According to r2SCAN, recoil-free γ-ray resonance absorption by tin-119 in tetragonal Pd₁₂Sn₃Bi (P4/mmm, #123) has a ⟨δ⟩ relative to CaSnO₃ or SnO₂ of 1.70 mm/s.

At the r2SCAN level, recoil-free γ-ray resonance absorption by tin-119 in tetragonal GdCu₂Sn₂ (P4/nmm, #129) shows a ⟨δ⟩ relative to CaSnO₃ or SnO₂ of 1.77 mm/s.

At the r2SCAN level, recoil-free γ-ray resonance absorption by tin-119 in rhombohedral Mg₂Pd₃Sn₂ (R3m, #160) shows a ⟨δ⟩ relative to CaSnO₃ or SnO₂ of 1.65 mm/s.